First-principles data

r²SCAN run on 1T-zirconium(IV) selenide (P3̄m1) finished: CBM shift per unit temperature at 300 K excluding lattice expansion = -0.04 meV/K, ZPR_c at fixed lattice constants = -28 meV, electron–phonon renormalisation of the conduction band minimum at 300 K with fixed lattice parameters = -30 meV
r²SCAN run on pyrite-type zinc dioxide finished: CBM shift per unit temperature at 300 K excluding lattice expansion = -0.68 meV/K, ZPR_c at fixed lattice constants = -749 meV, electron–phonon renormalisation of the conduction band minimum at 300 K with fixed lattice parameters = -840 meV
r²SCAN run on RhAsS (Pca2₁) finished: temperature derivative of the valence band maximum energy at 300 K without thermal expansion = 0.20 meV/K, fixed-lattice zero-point renormalisation of the valence band edge = 41 meV, electron–phonon renormalisation of the valence band maximum at 300 K with fixed lattice parameters = 78 meV
r²SCAN run on Zn₂SeS (P3m1) finished: temperature derivative of the valence band maximum energy at 300 K without thermal expansion = 0.20 meV/K, fixed-lattice zero-point renormalisation of the valence band edge = 43 meV, electron–phonon renormalisation of the valence band maximum at 300 K with fixed lattice parameters = 86 meV
r²SCAN run on trirutile zinc tantalate finished: temperature derivative of the valence band maximum energy at 300 K without thermal expansion = 0.29 meV/K, fixed-lattice zero-point renormalisation of the valence band edge = 249 meV, electron–phonon renormalisation of the valence band maximum at 300 K with fixed lattice parameters = 294 meV
r²SCAN run on scandium aluminum nitride ScAl₇N₈ (Cm) finished: temperature derivative of the valence band maximum energy at 300 K without thermal expansion = 0.26 meV/K, fixed-lattice zero-point renormalisation of the valence band edge = 243 meV, electron–phonon renormalisation of the valence band maximum at 300 K with fixed lattice parameters = 282 meV
r²SCAN run on Cd₈Te₇Se (F4̄3m) finished: temperature derivative of the valence band maximum energy at 300 K without thermal expansion = 0.17 meV/K, fixed-lattice zero-point renormalisation of the valence band edge = 24 meV, electron–phonon renormalisation of the valence band maximum at 300 K with fixed lattice parameters = 63 meV
r²SCAN run on MgCdTeSe (R3m) finished: CBM shift per unit temperature at 300 K excluding lattice expansion = -0.26 meV/K, ZPR_c at fixed lattice constants = -30 meV, electron–phonon renormalisation of the conduction band minimum at 300 K with fixed lattice parameters = -92 meV